Computed values

Crystal & Symmetry & System & Method & Remark & Result \\
\hline
BaAuP & P63/mmc & electrons & r²SCAN + spin-orbit coupling & The undoped crystal's own electrons and holes change the coefficient by 10 μV/K or more up to 10²⁰ per cm³ at 300 K, up to 10²⁰ at 600 K and up to 10²¹ at 900 K, and the second set's often at heavier doping and lower temperature too. Those values hang on the overlap, and on giving electrons and holes the same relaxation time. r2SCAN can close a real gap & Seebeck coefficient S at T = 300 K and doping concentration 1e+18 cm⁻³ -28 μV/K; Seebeck coefficient S at T = 300 K and doping concentration 1e+19 cm⁻³ -29 μV/K; Seebeck coefficient S at T = 300 K and doping concentration 1e+20 cm⁻³ -35 μV/K; Seebeck coefficient S at T = 300 K and doping concentration 1e+21 cm⁻³ -32 μV/K \\
C8H8CaO8 & P-1 & holes & r²SCAN + spin-orbit coupling & The holes are so heavy that they may hop rather than move in bands, which the calculation assumes & Seebeck coefficient S at T = 300 K and doping concentration 1e+18 cm⁻³ 725 μV/K; Seebeck coefficient S at T = 300 K and doping concentration 1e+19 cm⁻³ 526 μV/K; Seebeck coefficient S at T = 300 K and doping concentration 1e+20 cm⁻³ 326 μV/K; Seebeck coefficient S at T = 300 K and doping concentration 1e+21 cm⁻³ 109 μV/K \\
NaAl(CO3)(OH)2 & Imma & electrons & HSE06 + spin-orbit coupling & - & Seebeck coefficient S at T = 300 K and doping concentration 1e+18 cm⁻³ -419 μV/K; Seebeck coefficient S at T = 300 K and doping concentration 1e+19 cm⁻³ -227 μV/K; Seebeck coefficient S at T = 300 K and doping concentration 1e+20 cm⁻³ -78 μV/K; Seebeck coefficient S at T = 300 K and doping concentration 1e+21 cm⁻³ -31 μV/K \\
AgMgRhF6 & P-31c & electrons & r²SCAN + spin-orbit coupling & The electrons are so heavy that they may hop rather than move in bands, which the calculation assumes & Seebeck coefficient S at T = 300 K and doping concentration 1e+18 cm⁻³ -786 μV/K; Seebeck coefficient S at T = 300 K and doping concentration 1e+19 cm⁻³ -588 μV/K; Seebeck coefficient S at T = 300 K and doping concentration 1e+20 cm⁻³ -389 μV/K; Seebeck coefficient S at T = 300 K and doping concentration 1e+21 cm⁻³ -192 μV/K \\
Y2Mo4O15 & P21/c & electrons & HSE06 + spin-orbit coupling & - & Seebeck coefficient S at T = 300 K and doping concentration 1e+18 cm⁻³ -614 μV/K; Seebeck coefficient S at T = 300 K and doping concentration 1e+19 cm⁻³ -416 μV/K; Seebeck coefficient S at T = 300 K and doping concentration 1e+20 cm⁻³ -224 μV/K \\
Mg2PdO4 & Imma & electrons & HSE06 + spin-orbit coupling & - & Seebeck coefficient S at T = 300 K and doping concentration 1e+18 cm⁻³ -574 μV/K; Seebeck coefficient S at T = 300 K and doping concentration 1e+19 cm⁻³ -378 μV/K; Seebeck coefficient S at T = 300 K and doping concentration 1e+20 cm⁻³ -195 μV/K; Seebeck coefficient S at T = 300 K and doping concentration 1e+21 cm⁻³ -65 μV/K \\
ZnSe2O5 & Pbcn & electrons & HSE06 + spin-orbit coupling & - & Seebeck coefficient S at T = 300 K and doping concentration 1e+18 cm⁻³ -551 μV/K; Seebeck coefficient S at T = 300 K and doping concentration 1e+19 cm⁻³ -354 μV/K; Seebeck coefficient S at T = 300 K and doping concentration 1e+20 cm⁻³ -168 μV/K; Seebeck coefficient S at T = 300 K and doping concentration 1e+21 cm⁻³ -31 μV/K \\
Ca3(AsO4)2 & R-3m & electrons & HSE06 + spin-orbit coupling & - & Seebeck coefficient S at T = 300 K and doping concentration 1e+18 cm⁻³ -384 μV/K; Seebeck coefficient S at T = 300 K and doping concentration 1e+19 cm⁻³ -194 μV/K; Seebeck coefficient S at T = 300 K and doping concentration 1e+20 cm⁻³ -60 μV/K \\
Cu2MgSiTe3S & Cm & holes & r²SCAN + spin-orbit coupling & The undoped crystal's own electrons and holes change the coefficient by 10 μV/K or more up to 10¹⁸ per cm³ at 900 K, and the second set's often at heavier doping and lower temperature too. Those values hang on the gap, and on giving electrons and holes the same relaxation time. r2SCAN usually makes a gap too narrow. HSE06 gives these bands a gap of 1.62 eV & Seebeck coefficient S at T = 300 K and doping concentration 1e+18 cm⁻³ 442 μV/K; Seebeck coefficient S at T = 300 K and doping concentration 1e+19 cm⁻³ 255 μV/K; Seebeck coefficient S at T = 300 K and doping concentration 1e+20 cm⁻³ 125 μV/K; Seebeck coefficient S at T = 300 K and doping concentration 1e+21 cm⁻³ 62 μV/K \\
Rb2PO3F & Pnma & electrons & HSE06 + spin-orbit coupling & - & Seebeck coefficient S at T = 300 K and doping concentration 1e+18 cm⁻³ -399 μV/K; Seebeck coefficient S at T = 300 K and doping concentration 1e+19 cm⁻³ -209 μV/K; Seebeck coefficient S at T = 300 K and doping concentration 1e+20 cm⁻³ -65 μV/K \\
rhombohedral BS & - & electrons & HSE06 + spin-orbit coupling & - & Seebeck coefficient S at T = 300 K and doping concentration 1e+18 cm⁻³ -639 μV/K; Seebeck coefficient S at T = 300 K and doping concentration 1e+19 cm⁻³ -441 μV/K; Seebeck coefficient S at T = 300 K and doping concentration 1e+20 cm⁻³ -249 μV/K; Seebeck coefficient S at T = 300 K and doping concentration 1e+21 cm⁻³ -83 μV/K \\
N-melilite (Y2Si3O3N4) & - & holes & r²SCAN + spin-orbit coupling & - & Seebeck coefficient S at T = 300 K and doping concentration 1e+18 cm⁻³ 570 μV/K; Seebeck coefficient S at T = 300 K and doping concentration 1e+19 cm⁻³ 373 μV/K; Seebeck coefficient S at T = 300 K and doping concentration 1e+20 cm⁻³ 188 μV/K; Seebeck coefficient S at T = 300 K and doping concentration 1e+21 cm⁻³ 60 μV/K \\
KAuO2 & Pmmm & holes & r²SCAN + spin-orbit coupling & - & Seebeck coefficient S at T = 300 K and doping concentration 1e+18 cm⁻³ 594 μV/K; Seebeck coefficient S at T = 300 K and doping concentration 1e+19 cm⁻³ 397 μV/K; Seebeck coefficient S at T = 300 K and doping concentration 1e+20 cm⁻³ 213 μV/K; Seebeck coefficient S at T = 300 K and doping concentration 1e+21 cm⁻³ 109 μV/K \\
MgHgSi2P4 & I-4 & holes & HSE06 + spin-orbit coupling & - & Seebeck coefficient S at T = 300 K and doping concentration 1e+18 cm⁻³ 621 μV/K; Seebeck coefficient S at T = 300 K and doping concentration 1e+19 cm⁻³ 428 μV/K; Seebeck coefficient S at T = 300 K and doping concentration 1e+20 cm⁻³ 257 μV/K; Seebeck coefficient S at T = 300 K and doping concentration 1e+21 cm⁻³ 117 μV/K \\
AgGeNbO5 & C2/c & electrons & r²SCAN + spin-orbit coupling & - & Seebeck coefficient S at T = 300 K and doping concentration 1e+18 cm⁻³ -537 μV/K; Seebeck coefficient S at T = 300 K and doping concentration 1e+19 cm⁻³ -342 μV/K; Seebeck coefficient S at T = 300 K and doping concentration 1e+20 cm⁻³ -167 μV/K; Seebeck coefficient S at T = 300 K and doping concentration 1e+21 cm⁻³ -71 μV/K \\
MgC2 & P42/mnm & electrons & r²SCAN + spin-orbit coupling & - & Seebeck coefficient S at T = 300 K and doping concentration 1e+18 cm⁻³ -408 μV/K; Seebeck coefficient S at T = 300 K and doping concentration 1e+19 cm⁻³ -216 μV/K; Seebeck coefficient S at T = 300 K and doping concentration 1e+20 cm⁻³ -70 μV/K \\
alpha-AlF3 & - & holes & r²SCAN + spin-orbit coupling & The holes are so heavy that they may hop rather than move in bands, which the calculation assumes & Seebeck coefficient S at T = 300 K and doping concentration 1e+18 cm⁻³ 810 μV/K; Seebeck coefficient S at T = 300 K and doping concentration 1e+19 cm⁻³ 612 μV/K; Seebeck coefficient S at T = 300 K and doping concentration 1e+20 cm⁻³ 416 μV/K; Seebeck coefficient S at T = 300 K and doping concentration 1e+21 cm⁻³ 232 μV/K \\
Bi2Si2O7 & C2/m & holes & HSE06 + spin-orbit coupling & - & Seebeck coefficient S at T = 300 K and doping concentration 1e+18 cm⁻³ 559 μV/K; Seebeck coefficient S at T = 300 K and doping concentration 1e+19 cm⁻³ 362 μV/K; Seebeck coefficient S at T = 300 K and doping concentration 1e+20 cm⁻³ 176 μV/K; Seebeck coefficient S at T = 300 K and doping concentration 1e+21 cm⁻³ 47 μV/K \\
β-GaO(OH) & Pmn21 & holes & r²SCAN + spin-orbit coupling & - & Seebeck coefficient S at T = 300 K and doping concentration 1e+18 cm⁻³ 729 μV/K; Seebeck coefficient S at T = 300 K and doping concentration 1e+19 cm⁻³ 531 μV/K; Seebeck coefficient S at T = 300 K and doping concentration 1e+20 cm⁻³ 334 μV/K; Seebeck coefficient S at T = 300 K and doping concentration 1e+21 cm⁻³ 144 μV/K \\
Ba2ScO3F & I4mm & holes & HSE06 + spin-orbit coupling & - & Seebeck coefficient S at T = 300 K and doping concentration 1e+18 cm⁻³ 646 μV/K; Seebeck coefficient S at T = 300 K and doping concentration 1e+19 cm⁻³ 448 μV/K; Seebeck coefficient S at T = 300 K and doping concentration 1e+20 cm⁻³ 250 μV/K; Seebeck coefficient S at T = 300 K and doping concentration 1e+21 cm⁻³ 80 μV/K \\
BaYAgTe3 & Cmcm & holes & HSE06 + spin-orbit coupling & - & Seebeck coefficient S at T = 300 K and doping concentration 1e+18 cm⁻³ 361 μV/K; Seebeck coefficient S at T = 300 K and doping concentration 1e+19 cm⁻³ 180 μV/K; Seebeck coefficient S at T = 300 K and doping concentration 1e+20 cm⁻³ 79 μV/K; Seebeck coefficient S at T = 300 K and doping concentration 1e+21 cm⁻³ 21 μV/K \\
VSbO2F6 & P-1 & holes & HSE06 + spin-orbit coupling & The holes are so heavy that they may hop rather than move in bands, which the calculation assumes & Seebeck coefficient S at T = 300 K and doping concentration 1e+18 cm⁻³ 771 μV/K; Seebeck coefficient S at T = 300 K and doping concentration 1e+19 cm⁻³ 573 μV/K; Seebeck coefficient S at T = 300 K and doping concentration 1e+20 cm⁻³ 374 μV/K; Seebeck coefficient S at T = 300 K and doping concentration 1e+21 cm⁻³ 166 μV/K \\
MgGa4O7 & C2/c & holes & HSE06 + spin-orbit coupling & - & Seebeck coefficient S at T = 300 K and doping concentration 1e+18 cm⁻³ 617 μV/K; Seebeck coefficient S at T = 300 K and doping concentration 1e+19 cm⁻³ 420 μV/K; Seebeck coefficient S at T = 300 K and doping concentration 1e+20 cm⁻³ 233 μV/K; Seebeck coefficient S at T = 300 K and doping concentration 1e+21 cm⁻³ 94 μV/K \\
Fe(C4H4N8)(SCN)2·2H2O & P-1 & holes & r²SCAN + spin-orbit coupling & The undoped crystal's own electrons and holes change the coefficient by 10 μV/K or more up to 10¹⁹ per cm³ at 600 K and up to 10²⁰ at 900 K, and the second set's often at heavier doping and lower temperature too. Those values hang on the gap, and on giving electrons and holes the same relaxation time. r2SCAN usually makes a gap too narrow; The holes are so heavy that they may hop rather than move in bands, which the calculation assumes & Seebeck coefficient S at T = 300 K and doping concentration 1e+18 cm⁻³ 740 μV/K; Seebeck coefficient S at T = 300 K and doping concentration 1e+19 cm⁻³ 542 μV/K; Seebeck coefficient S at T = 300 K and doping concentration 1e+20 cm⁻³ 343 μV/K; Seebeck coefficient S at T = 300 K and doping concentration 1e+21 cm⁻³ 138 μV/K \\